| crystal | symmetry | method | result |
|---|---|---|---|
| AlGaZnO4 | Imma | DFT-r2SCAN | highest mode slope 4.6 cm-1/GPa; highest mode Gruneisen parameter 1.28; least Gruneisen parameter of modes from 50 cm-1 0.39; bulk modulus 205 GPa |
| C5H9N3 | P21/c | DFT-HSE06 | computed least direct gap 6.07 eV; computed band gap with spin-orbit coupling 6.05 eV |
| Al3Co | C2/m | DFT-r2SCAN | nearest neighbours (Co–Al) 2.31 Å |
| GaPt6Ni2 | P42/mnm | DFT-r2SCAN | sizes of spin moments (with spin-orbit coupling, Ni) 0.88 μB; sizes of spin moments (with spin-orbit coupling, Pt) 0.13 μB; net spin moment (with spin-orbit coupling) 2.37 μB per formula unit |